Calculated properties

monoclinic BiAsSe$_3$ (P2$_1$/m), positive charge carriers (holes) by HSE06 with spin–orbit coupling => thermopower at 900 K for a doping level of 1e+18 cm⁻³ 35 μV/K, thermopower at 900 K for a doping level of 1e+19 cm⁻³ 425 μV/K, thermopower at 900 K for a doping level of 1e+20 cm⁻³ 301 μV/K, thermopower at 900 K for a doping level of 1e+21 cm⁻³ 125 μV/K